Q: What does r2SCAN, harmonic, at constant volume give for orthorhombic bismuth metasilicate (Bi2SiO5) in Cmc21?
A: The molar heat capacity at constant volume at 298 K (harmonic, r²SCAN) is 150.4 J/(mol K).

Task: estimate the r2SCAN, harmonic, at constant volume result for InMgF5 in C2/c.
Answer: molar heat capacity at constant volume at 298 K (harmonic, r²SCAN) 145.6 J/(mol K)

Task: estimate the r2SCAN, harmonic, at constant volume result for NiKF5 in Pna21.
Answer: molar heat capacity at constant volume at 298 K (harmonic, r²SCAN) 140.7 J/(mol K)

Q: What does r2SCAN, harmonic, at constant volume give for V3SiC2 in P63/mmc?
A: The molar heat capacity at constant volume at 298 K (harmonic, r²SCAN) is 111.6 J/(mol K).

Q: What does r2SCAN, harmonic, at constant volume give for CaZn2F6 in P-31m?
A: The molar heat capacity at constant volume at 298 K (harmonic, r²SCAN) is 195.3 J/(mol K).

Q: What does r2SCAN, harmonic, at constant volume give for RbCu2VS4 in Ama2?
A: The molar heat capacity at constant volume at 298 K (harmonic, r²SCAN) is 178.4 J/(mol K).

Task: estimate the r2SCAN, harmonic, at constant volume result for SnZnO2F2 in Pmma (element: Sn).
Answer: molar heat capacity at constant volume at 298 K (harmonic, r²SCAN) 120.0 J/(mol K)

Task: estimate the r2SCAN, harmonic, at constant volume result for InY3N2 in P63/mmc (element: In, at: M).
Answer: molar heat capacity at constant volume at 298 K (harmonic, r²SCAN) 132.0 J/(mol K)